DFT results

Ta3RhIr2 (space group P4/mmm) by DFT-r2SCAN → volume per atom 15.8 Å³ per atom
rhombohedral Bi5Al3Cl12 (space group R-3c, no. 167) by r2SCAN shifted to the HSE06 gap + SOC → real part of the refractive index at 589 nm with the electric field perpendicular to c 2.41, index of refraction along c at a wavelength of 589 nm 2.69
film of Hf3Ge2 on ZnTe(110) by r2SCAN with HSE06 band edges (remark: this method failed its lab check) → Schottky barrier to the conduction band 1.05 eV, Schottky barrier to the valence band 0.90 eV
BaSrAuZn (space group F-43m) by DFT-r2SCAN → calculated Eg (with SOC) 0.00 eV
rhombohedral LaIr3 (space group R-3m, no. 166) by DFT-r2SCAN → modulus of rigidity 44.8 GPa, modulus of elasticity 125 GPa, Poisson ratio 0.39, theoretical density 16 g cm⁻³, bulk modulus (K) 197 GPa, elastic anisotropy (universal index) 4.7
orthorhombic AuSn2 (space group Pnnm, no. 58) by DFT-r2SCAN → elastic constant C11 84.3 GPa, elastic constant C12 58.3 GPa, elastic constant C13 70.5 GPa, elastic constant C22 138 GPa, elastic constant C23 54.2 GPa, elastic constant C33 68.7 GPa
PdSiS (space group Pca21) by DFT-r2SCAN → volume per atom 16.4 Å³ per atom
cubic aluminum niobate (space group F-43m, no. 216) by MACE-MPA-0 (machine-learned potential) (remark: without LO-TO splitting) → ω_max(Γ) 939 cm^-1
monoclinic Rb3SmP2S8 (space group P21, no. 4), (001) slab, top layer Rb, then S, from the bulk band edges by r2SCAN+rVV10 (remark: 4f levels left out) → CBM depth below vacuum 2.29 eV
Mg2Pd5ZnSi2 (space group P4/mbm) by DFT-r2SCAN → modulus of the zinc nuclear quadrupole coupling e²Qq/h 5.42 MHz, highest Zn NQR frequency 1.62 MHz, principal EFG component Vzz at the Si site -1.06 ×10²¹ V/m², EFG asymmetry parameter η at the Si site 0.11
orthorhombic AgAuSn8 (space group C222, no. 21) by BEEF-vdW → density of states within about 0.2 eV of the Fermi energy 0.466 states/eV per atom
orthorhombic Pb3ZnSTeSe2 (space group Amm2, no. 38) by DFT-HSE06 (remark: doubtful: it relaxed to a cell whose proportions differ from the given one's by over 8%) → calculated bandgap 0.95 eV
α-quartz-type aluminum phosphate by DFT-r2SCAN → mean on-site force constant Φii of Al 469 N/m, mean on-site force constant Φii of P 1091 N/m, mean on-site force constant Φii of O 412 N/m
orthorhombic Ca3NbN3 (space group Cmcm, no. 63), temp. 300 K by DFT-r2SCAN → cubic anharmonic force as a percentage of the harmonic force at classical thermal displacements 15, percentage contribution of four-phonon processes to the scattering of heat-carrying phonons 10, percentage of κ_lat carried by phonon coherences 5
α-W(100)/CaTa4O11(10-12) interface by r2SCAN+rVV10 with HSE06 band edges (remark: this method failed a lab check: a barrier's change between two metals on one substrate) → Schottky barrier to the conduction band 0.969 eV, Schottky barrier to the valence band 3.98 eV
film of Hf3Si2 on Ge(110) by r2SCAN with HSE06 band edges → Schottky barrier to the conduction band 0.54 eV, Schottky barrier to the valence band 0.11 eV